First-principles data

Calculations on BaCaLa$_{2}$Rh (No. 123) with r2SCAN yield a c-axis resistivity scaling figure of merit (ρ$_{0λ}$) of 29.88 10⁻¹⁶ Ω m².
Calculations on Ta2Co (I4/mcm) with r2SCAN yield a c-axis resistivity scaling figure of merit (ρ$_{0λ}$) of 12.70 10⁻¹⁶ Ω m².
With PBEsol, we obtain for Zr$_{2}$Ga (No. 194) a c-axis resistivity scaling figure of merit (ρ$_{0λ}$) of 7.043 10⁻¹⁶ Ω m².
With r2SCAN, we obtain for Zn$_{2}$YSnN (No. 123) (same cell size and shape as Mg$_{2}$YSnN) a c-axis resistivity scaling figure of merit (ρ$_{0λ}$) of 73.90 10⁻¹⁶ Ω m².
With r2SCAN, we obtain for SrAlSi (No. 109) (same cell size and shape as SrGaSi) (remark: doubtful) a c-axis resistivity scaling figure of merit (ρ$_{0λ}$) of 21.87 10⁻¹⁶ Ω m².
With r2SCAN, we obtain for NiCuAl2 (R3m) a c-axis resistivity scaling figure of merit (ρ$_{0λ}$) of 10.88 10⁻¹⁶ Ω m².
Calculations on VAu$_{3}$Cu$_{2}$ (No. 123) (same cell size and shape as VPd$_{3}$Cu$_{2}$) with PBEsol yield a c-axis resistivity scaling figure of merit (ρ$_{0λ}$) of 12.04 10⁻¹⁶ Ω m².